First-principles data

| Crystal | Space group | Theory | Result |
|---|---|---|---|
| γ-Ca₂SiO₄ | Pnma | Boltzmann equation in r2SCAN | Wigner coherence term as a fraction of the total lattice thermal conductivity at 300 K (r2SCAN, Boltzmann transport) 5.75 %; highest-to-lowest directional ratio of lattice thermal conductivity κl at 300 K obtained by solving the BTE with r2SCAN force constants 1.70; lowest directional κL at 300 K (r2SCAN, phonon BTE) 5.24 W/(m·K); mean fractional phonon linewidth ⟨Γ/ω⟩ at T = 300 K from r²SCAN 1.5 %; isotropic average of the lattice thermal conductivity tensor at 300 K (Boltzmann transport, r2SCAN meta-GGA) 7.42 W/(m·K) |
| Be₃SiAs₂Te₂ | Pmma | Boltzmann equation in r2SCAN+rVV10 | Wigner coherence term as a fraction of the total lattice thermal conductivity at 300 K (r2SCAN, Boltzmann transport) 0.36 %; highest-to-lowest directional ratio of lattice thermal conductivity κl at 300 K obtained by solving the BTE with r2SCAN force constants 2.86; lowest directional κL at 300 K (r2SCAN, phonon BTE) 24.59 W/(m·K); mean phonon Γ/ω at 300 K (r2SCAN BTE) 0.23 %; isotropically averaged lattice contribution to the thermal conductivity at 300 K (vdW-corrected r2SCAN) 52.9 W/(m·K) |
| HgCu₂GeSeS₃ | Cm | Boltzmann equation in r2SCAN | Wigner coherence term as a fraction of the total lattice thermal conductivity at 300 K (r2SCAN, Boltzmann transport) 6.85 %; κL,max/κL,min (r2SCAN, 300 K) 1.77; lowest directional κL at 300 K (r2SCAN) 1.06 W/(m·K); mean fractional phonon linewidth ⟨Γ/ω⟩ at T = 300 K from r²SCAN 3.7 %; isotropic average of the lattice thermal conductivity tensor at 300 K (Boltzmann transport, r2SCAN meta-GGA) 1.54 W/(m·K) |
| Ag₂SiO₃ | P2₁2₁2₁ | Boltzmann equation in r2SCAN | Wigner coherence term as a fraction of the total lattice thermal conductivity at 300 K (r2SCAN, Boltzmann transport) 29.08 %; κL,max/κL,min (r2SCAN, 300 K) 1.83; lowest directional κL at 300 K (r2SCAN) 1.08 W/(m·K); mean fractional phonon linewidth ⟨Γ/ω⟩ at T = 300 K from r²SCAN 4.3 %; isotropic average of the lattice thermal conductivity tensor at 300 K (Boltzmann transport, r2SCAN meta-GGA) 1.49 W/(m·K) |
| CuFeSe2 | P-42m | Boltzmann equation in r2SCAN | Wigner coherence term as a fraction of the total lattice thermal conductivity at 300 K (r2SCAN, Boltzmann transport) 1.00 %; mean fractional phonon linewidth ⟨Γ/ω⟩ at T = 300 K from r²SCAN 1.7 % |
| GeSeS | P2₁/c | Boltzmann equation in r2SCAN+D4 | Wigner coherence term as a fraction of the total lattice thermal conductivity at 300 K (r2SCAN, Boltzmann transport) 3.00 %; isotropic average of the lattice thermal conductivity tensor at 300 K (Boltzmann transport, r2SCAN meta-GGA) 2.37 W/(m·K); average frequency-normalised phonon broadening at 300 K from r2SCAN including dispersion interactions 1.1 %; lowest directional κL at 300 K (r2SCAN, phonon BTE) 0.93 W/(m·K); κL,max/κL,min (r2SCAN+vdW, 300 K) 4.2 |
| BeZnSi₂N₄ | I4̄ | Boltzmann equation in r2SCAN | Wigner coherence term as a fraction of the total lattice thermal conductivity at 300 K (r2SCAN, Boltzmann transport) 0.23 %; highest-to-lowest directional ratio of lattice thermal conductivity κl at 300 K obtained by solving the BTE with r2SCAN force constants 1.25; lowest directional κL at 300 K (r2SCAN) 48.9 W/(m·K); mean phonon Γ/ω at 300 K (r2SCAN BTE) 0.35 %; isotropic average of the lattice thermal conductivity tensor at 300 K (Boltzmann transport, r2SCAN meta-GGA) 53.00 W/(m·K) |
| β-NaFeO2-type CdGeN₂ | - | Boltzmann equation in r2SCAN | Wigner coherence term as a fraction of the total lattice thermal conductivity at 300 K (r2SCAN, Boltzmann transport) 0.51 %; highest-to-lowest directional ratio of lattice thermal conductivity κl at 300 K obtained by solving the BTE with r2SCAN force constants 1.17; lowest directional κL at 300 K (r2SCAN, phonon BTE) 23.39 W/(m·K); mean phonon Γ/ω at 300 K (r2SCAN BTE) 0.74 %; avg. lattice thermal conductivity (LTC) at 300 K with the r2SCAN meta-GGA 26.1 W/(m·K) |